First-principles data

With PET-OMAD-S+D3(BJ) (machine-learned potential), we obtain for PtZrS3Se (space group Cm) a cell volume V (Z = 2) of 228.3 Å³.